Computed values

[r2SCAN] Ca2RhP (Amm2, no. 38): field gradient Vzz (Rh) = -20.0 ×10²¹ V/m², field gradient's asymmetry (Rh) = 0.04, field gradient Vzz (P) = -1.80 ×10²¹ V/m², field gradient's asymmetry (P) = 0.02
[r2SCAN] ordered Mg0.25Zn0.75Ni (P4/mmm, no. 123): field gradient Vzz (Mg) = -0.37 ×10²¹ V/m², field gradient's asymmetry (Mg) = 0.00, quadrupole coupling size (Mg) = 1.76 MHz, highest NQR line (Mg) = 0.529 MHz, field gradient Vzz (Ni) = 1.68 ×10²¹ V/m², field gradient's asymmetry (Ni) = 0.26
[r2SCAN+rVV10] Cu3Bi (P-3m1, no. 164): field gradient Vzz (Bi) = -2.57 ×10²¹ V/m², field gradient's asymmetry (Bi) = 0.00, quadrupole coupling size (Bi) = 26.2 MHz, highest NQR line (Bi) = 4.37 MHz
[r2SCAN+rVV10] K2AgLaBr6 (P2_1/c, no. 14): field gradient Vzz (K) = -0.76 ×10²¹ V/m², field gradient's asymmetry (K) = 0.46, quadrupole coupling size (K) = 1.11 MHz, highest NQR line (K) = 0.574 MHz, field gradient Vzz (Ag) = 1.40 ×10²¹ V/m², field gradient's asymmetry (Ag) = 0.74
[r2SCAN+rVV10] Rb2Zn2SnTe4 (C2/m): field gradient Vzz (Rb) = -1.26 ×10²¹ V/m², field gradient's asymmetry (Rb) = 0.18, quadrupole coupling size (Rb) = 4.07 MHz, highest NQR line (Rb) = 2.05 MHz, field gradient Vzz (Zn) = -2.99 ×10²¹ V/m², field gradient's asymmetry (Zn) = 0.42
[r2SCAN+U+rVV10] RbTlMn2Br8 (P-3, no. 147): field gradient Vzz (Mn) = -2.53 ×10²¹ V/m², field gradient's asymmetry (Mn) = 0.00, quadrupole coupling size (Mn) = 20.2 MHz, highest NQR line (Mn) = 6.06 MHz
[r2SCAN] La2NiGa (P2_1/m, no. 11): field gradient Vzz (Ni) = 8.26 ×10²¹ V/m², field gradient's asymmetry (Ni) = 0.83, quadrupole coupling size (Ni) = 32.4 MHz, highest NQR line (Ni) = 18.0 MHz, field gradient Vzz (Ga) = -5.43 ×10²¹ V/m², field gradient's asymmetry (Ga) = 0.32
[r2SCAN+rVV10] SrLaCuTeS2 (Cmcm, no. 63): field gradient Vzz (Sr) = -3.94 ×10²¹ V/m², field gradient's asymmetry (Sr) = 0.20, quadrupole coupling size (Sr) = 29.0 MHz, highest NQR line (Sr) = 4.82 MHz, field gradient Vzz (La) = 7.43 ×10²¹ V/m², field gradient's asymmetry (La) = 0.50
[r2SCAN] Rb6Au2O (P21/c): field gradient Vzz (O) = 0.70 ×10²¹ V/m², quadrupole coupling size (O) = 0.434 MHz, highest NQR line (O) = 0.128 MHz
[r2SCAN] CePt4In (F-43m, no. 216): field gradient Vzz (Ce) = 0.00 ×10²¹ V/m², field gradient Vzz (In) = 0.00 ×10²¹ V/m²
[r2SCAN] La2NiIr3Ge4 (P-4m2, no. 115): field gradient Vzz (La) = 6.01 ×10²¹ V/m², field gradient's asymmetry (La) = 0.53, quadrupole coupling size (La) = 29.9 MHz, highest NQR line (La) = 6.22 MHz, field gradient Vzz (Ni) = -4.36 ×10²¹ V/m², field gradient's asymmetry (Ni) = 0.00
[r2SCAN] Cu3Au-type PdCu3: field gradient Vzz (Pd) = 0.00 ×10²¹ V/m², field gradient Vzz (Cu) = 2.78 ×10²¹ V/m², field gradient's asymmetry (Cu) = 0.00, quadrupole coupling size (Cu) = 14.8 MHz, highest NQR line (Cu) = 7.40 MHz